PBEsol run on La2Rh2Ag in P2/m, #10 (remark: doubtful: it relaxed to a cell whose proportions differ from the given one's by over 8%) finished: lowest q = 0 optical phonon frequency ν_opt (minus sign if imaginary) = 46.55 cm-1
r2SCAN run on gamma-TiCu in P4/nmm, #129, +2.4% biaxial strain in the (100) plane finished: lowest q = 0 optical phonon frequency ν_opt (minus sign if imaginary) = 173.6 cm-1
SevenNet-0 (machine-learned potential) run on Li2YScTe4 in P2/m, #10 finished: lowest q = 0 optical phonon frequency ν_opt (minus sign if imaginary) = 45.42 cm-1
PET-OMat-S (machine-learned potential) run on ScIn2GaO6 in P-6m2 finished: lowest q = 0 optical phonon frequency ν_opt (minus sign if imaginary) = 75.94 cm-1, mean κ_lat (T = 300 K) = 10.13 W/(m K), phonon thermal conductivity perpendicular to the c-axis at 300 K = 11.09 W/(m K), c-axis component of the lattice thermal conductivity tensor at 300 K = 8.197 W/(m K), directionally averaged lattice thermal conductivity at 300 K without isotope scattering = 10.15 W/(m K)
PET-OMAD-S (machine-learned potential) run on TiIrCu in Cmcm, #63, at 5 GPa finished: lowest q = 0 optical phonon frequency ν_opt (minus sign if imaginary) = 37.66 cm-1
HSE06 run on Sr2CuO3 in Immm, #71 finished: lowest q = 0 optical phonon frequency ν_opt (minus sign if imaginary) = 117.0 cm-1
PBEsol run on Sc4InGaC2 in P-6m2, #187 finished: lowest q = 0 optical phonon frequency ν_opt (minus sign if imaginary) = 59.31 cm-1
PET-OMat-S (machine-learned potential) run on CaAuGa3 in I4mm, #107 finished: lowest q = 0 optical phonon frequency ν_opt (minus sign if imaginary) = 57.13 cm-1
r2SCAN run on InSn in P4/mmm, #123, +2% uniaxial strain along [100], other dimensions held finished: lowest q = 0 optical phonon frequency ν_opt (minus sign if imaginary) = -27.38 cm-1
PBEsol run on Au9Sn in C2/m, #12 finished: lowest q = 0 optical phonon frequency ν_opt (minus sign if imaginary) = 35.77 cm-1
PBEsol run on Te3SeO8 in C2, #5, at 2 GPa finished: lowest q = 0 optical phonon frequency ν_opt (minus sign if imaginary) = 62.20 cm-1
r²SCAN+D3(BJ) run on LiC2N3 in Cmcm, #63 finished: lowest q = 0 optical phonon frequency ν_opt (minus sign if imaginary) = 43.50 cm-1
PBEsol run on SrYCd4 in I-4m2, #119 finished: lowest q = 0 optical phonon frequency ν_opt (minus sign if imaginary) = 33.32 cm-1
PBEsol run on Mg2Rh3In in Cmmm, #65, -2.25% uniaxial strain along [100], other dimensions held finished: lowest q = 0 optical phonon frequency ν_opt (minus sign if imaginary) = 87.11 cm-1
PBEsol run on In3N2P in P3m1, #156, +2% uniaxial strain along [11-20] finished: lowest q = 0 optical phonon frequency ν_opt (minus sign if imaginary) = 33.80 cm-1
r2SCAN run on TaPO5 in P4/nmm, #129, at 20 GPa finished: lowest q = 0 optical phonon frequency ν_opt (minus sign if imaginary) = -167.7 cm-1, average electronic part of the relative permittivity = 3.850, directionally averaged long-wavelength refractive index = 1.962, Δn (ne − no) = 0.100